First-principles data

PBEsol+SOC predicts that ThOsH6 (R-3m, rhombohedral) (at a pressure of 4 GPa) has a lowest optical-branch frequency at the BZ center (negative for an imaginary mode) of 82.30 cm^-1.
DFT-HSE06 gives CsRbAu2O4 (Amm2) (at 3 GPa) a lowest optical-branch frequency at the BZ center (negative for an imaginary mode) of 52.35 cm^-1.
PET-OMat-S (machine-learned potential) gives V2PtSi2 (Immm, orthorhombic) (fixed V2NiSi2 cell) a lowest optical-branch frequency at the BZ center (negative for an imaginary mode) of 131.3 cm^-1.
DFT-PBEsol gives Cu3SbTe4 (I-42m, tetragonal) a lowest optical-branch frequency at the BZ center (negative for an imaginary mode) of 49.16 cm^-1.
HSE06+D3(BJ) predicts that C8H8Br4 (P21/c) has a lowest optical-branch frequency at the BZ center (negative for an imaginary mode) of 26.74 cm^-1.
optB88-vdW predicts that ZrSe2 (R-3m) has a lowest optical-branch frequency at the BZ center (negative for an imaginary mode) of 97.55 cm^-1.
DFT-r2SCAN gives AgHg2BSe4 (I-4, tetragonal) (under biaxial strain of -0.8% in the (001) plane) a lowest optical-branch frequency at the BZ center (negative for an imaginary mode) of 12.26 cm^-1.
DFT-r2SCAN gives NbHf2SiC4 (P3m1, trigonal) a lowest optical-branch frequency at the BZ center (negative for an imaginary mode) of 55.92 cm^-1.
PET-OMat-S (machine-learned potential) predicts that CsYSTe (R3m, rhombohedral) has a lowest optical-branch frequency at the BZ center (negative for an imaginary mode) of 51.48 cm^-1.
DFT-r2SCAN predicts that ordered In0.25Ga0.25Al0.5Sb (P-4m2, tetragonal) (remark: doubtful: the pseudopotential, basis or grid may have caused an error) has a lowest optical-branch frequency at the BZ center (negative for an imaginary mode) of 41.37 cm^-1.
DFT-PBEsol gives Zr4Si2CN (P-3m1) (-0.75% biaxial strain in the (0001) plane) a lowest optical-branch frequency at the BZ center (negative for an imaginary mode) of 86.96 cm^-1.
DFT (LDA) gives ordered In0.75Ga0.25As (P-4m2, tetragonal) a lowest optical-branch frequency at the BZ center (negative for an imaginary mode) of 47.12 cm^-1.
DFT-PBEsol predicts that lithium thiophosphate (I-42m, tetragonal) has a lowest optical-branch frequency at the BZ center (negative for an imaginary mode) of 90.68 cm^-1, an average high-frequency dielectric constant of 4.335, a n∞ (orientational average) of 2.082 and a linear birefringence (e-ray index minus o-ray index) of 0.055.
DFT-PBEsol predicts that Ca4ZnIn (P4/mmm, tetragonal) has a lowest optical-branch frequency at the BZ center (negative for an imaginary mode) of 50.23 cm^-1, a phonon contribution to the basal-plane electrical resistivity at 300 K of 36.17 μΩ·cm, a ρph(300 K) along c of 25.98 μΩ·cm, an electron-phonon mass enhancement parameter λ of 0.429 and a mean free path of electrons at 300 K of 6.247 nm.
PET-MAD-S 1.6 (machine-learned potential) predicts that Mg3BeS4 (R-3m, rhombohedral) has a lowest optical-branch frequency at the BZ center (negative for an imaginary mode) of -212.0 cm^-1.
DFT-r2SCAN predicts that Li2MgHgF6 (R3) has a lowest optical-branch frequency at the BZ center (negative for an imaginary mode) of 99.53 cm^-1, an average high-frequency dielectric constant of 2.395, a n∞ (orientational average) of 1.548 and a linear birefringence (e-ray index minus o-ray index) of -0.017.
PET-OMat-S (machine-learned potential) gives Ga2Al2N3P (P3m1, trigonal) (under biaxial strain of -0.8% in the (0001) plane) a lowest optical-branch frequency at the BZ center (negative for an imaginary mode) of 80.72 cm^-1.
DFT-HSE06 predicts that YCoSn2 (Cmcm, orthorhombic) has a lowest optical-branch frequency at the BZ center (negative for an imaginary mode) of 76.31 cm^-1.
DFT-PBEsol predicts that cobalt (Pm-3n, cubic) has a lowest optical-branch frequency at the BZ center (negative for an imaginary mode) of 120.0 cm^-1.
MACE-MPA-0 (machine-learned potential) predicts that V6N (P-31m, trigonal) has a lowest optical-branch frequency at the BZ center (negative for an imaginary mode) of -65.08 cm^-1.
PET-OMat-S (machine-learned potential) gives Ga7P3As2Sb2 (R3m, rhombohedral) (shear strain of +2.4% between the [11-20] and [0001] directions) a lowest optical-branch frequency at the BZ center (negative for an imaginary mode) of 30.84 cm^-1.
DFT-r2SCAN gives ordered KTa0.75Nb0.25O3 (Im-3m, cubic) (remark: doubtful: two programs disagree under PBEsol) a lowest optical-branch frequency at the BZ center (negative for an imaginary mode) of -109.2 cm^-1.
DFT-PBEsol gives Ti3TaIn2 (P4/mmm, tetragonal) (at a pressure of 5 GPa) a lowest optical-branch frequency at the BZ center (negative for an imaginary mode) of 101.9 cm^-1.
EAM (force field) predicts that WMo2 (P-1) has a lowest optical-branch frequency at the BZ center (negative for an imaginary mode) of 118.6 cm^-1.